With r²SCAN, we obtain for CsTcF6 in R-3m a volume per atom of 17.9 Å3/atom. Calculations on scandium chromium iridium oxide (Sc2CrIrO8) in Cmmm, orthorhombic with r²SCAN yield a volume per atom of 11.1 Å3/atom.